{"formula": "VHf2C3", "sg": "I4/mmm, No. 139", "xc": "PBEsol", "unit cell volume (Z = 2) [Å³]": 134.2, "volume per atom [Å³]": 11.18}